Computed values

| Formula | Symmetry | Method | Result |
|---|---|---|---|
| chalcopyrite BeSiN2 | I-42d, #122 | PET-OMat-S+D3(BJ) (machine-learned potential) | conventional cell volume (16 atoms) 132.7 Å³ |
| Na2BaMgPNO8 | P3, #143 | MACE-MPA-0+D3(BJ) (machine-learned potential) | conventional cell volume (Z = 1) 169.3 Å³; volume per atom 12.09 Å³ |
| CdI2-type TiTe2 | - | BEEF-vdW | conventional cell volume (Z = 1) 85.53 Å³ |
| RhAsS | P2_13, #198 | r²SCAN | conventional cell volume 195.8 Å³; number of formula units Z 4; volume per atom 16.32 Å³ |